Computed values

NbYSrBaO6 (F-43m, No. 216), (1 0 0) slab
functional: r2SCAN
E_surf: 1.07 J m-2

AlInSr2 (Amm2, No. 38)
functional: r2SCAN
ε2 at 0.5 eV excluding the intraband (Drude) term: 15
ε2 at 0.75 eV excluding the intraband (Drude) term: 19
ε2 at 1 eV excluding the intraband (Drude) term: 20
ε2 at 1.25 eV excluding the intraband (Drude) term: 20
ε2 at 1.5 eV excluding the intraband (Drude) term: 22
ε2 at 2 eV excluding the intraband (Drude) term: 11

Pd2Y2O7 (Fd-3m, No. 227)
functional: r2SCAN
compression modulus: 200 GPa

Ra2B5O9I (Pnn2, No. 34)
functional: r2SCAN
mean atomic volume: 14.2 Å3/atom

PtPbH2F8 (C2/m, No. 12)
functional: r2SCAN+rVV10
lead 6s occupation number per atom: 1.9
mean energy of the filled lead 6s states measured from the valence band edge: -5.72 eV
lead 6p occupation number per atom: 0.6
mean energy of the filled lead 6p states measured from the valence band edge: -4.50 eV
platinum 5d occupation number per atom: 7.4
mean energy of the filled platinum 5d states measured from the valence band edge: -3.42 eV

Ir3Co (Pmm2, No. 25)
functional: r2SCAN
compression modulus: 325 GPa

SnLa2S5 (Pbam, No. 55)
functional: r2SCAN+rVV10
compression modulus: 82 GPa

MoMgSr2O6 (I4/m, No. 87), La dopant on a Sr site (LaSr)
functional: r2SCAN with HSE06 band edges
remark: further charges may be stable; Its formation energy is below zero at every Fermi level, so either the crystal takes up this defect in bulk, or a competing phase that would limit it isn't listed
no-phonon line energy for hole trapping by the defect in charge state 0: 3.02 eV
Franck–Condon relaxation energy on hole trapping by the 0 charge state: 0.78 eV
average phonon energy ⟨ħω⟩ for hole trapping at a defect of charge 0: 75 meV
lower bound on the HR factor for hole capture at charge 0: 10.4
classical barrier for nonradiative hole capture in charge state 0: 1.63 eV
vertical emission energy for radiative hole capture by the 0 state: 2.25 eV

NiRh3 (I4/mmm)
functional: PBEsol+DMFT at 600 K with a fixed double counting, paramagnetic
band gap of the paramagnetic state from DMFT: 0.0 eV
DMFT mass enhancement: 1.40
γ per formula unit (DMFT): 24.1 mJ/(mol K²)
maximum DMFT instantaneous local moment √⟨m_z²⟩: 1.30 Bohr magnetons
largest long-time local moment (z component, paramagnetic DMFT): 0.30 Bohr magnetons

MgSc4C2S (P-6m2, No. 187)
functional: r2SCAN
mean atomic volume: 17.6 Å3/atom

KTlAg2I4 (I222)
functional: r2SCAN+rVV10
E_hull: 68 meV/atom
E_coh: 2.61 eV/atom
ρ_calc: 5.42 g/cm3
formation enthalpy with spin-orbit coupling: -0.647 eV/atom

Al2Ni3V (P4/mmm, No. 123)
functional: r2SCAN
largest magnetic moment from the spin density integrated over an atomic sphere: 1.29 Bohr magnetons

Sn2Al2Zn7GeTe8 (P-4m2, No. 115)
functional: HSE06
theoretical bandgap energy: 0.52 eV

InCuSiS4 (I-4, No. 82), Al dopant on a Si site (AlSi)
functional: r2SCAN with HSE06 band edges
transition level ε(0/−) measured from the VBM: 0.85 eV
transition level ε(0/−) measured down from the CBM: 1.87 eV

LaSO4Cl (P2_1/c, No. 14), (0 1 0) slab, terminated by La over O, from the bulk band edges
functional: HSE06
surface electron affinity (EA): 0.73 eV

LaCa2SrTe4 (P2/m, No. 10), (0 0 1) slab, terminated by a half-occupied layer of SrCa over 2 Te
functional: r2SCAN+rVV10
E_surf: 0.95 J m-2